At the DFT (r2SCAN) level, NaTlIn2Cl4 (space group P2/m) shows an average Na-site bond length (6 nearest neighbors) of 2.945 angstrom.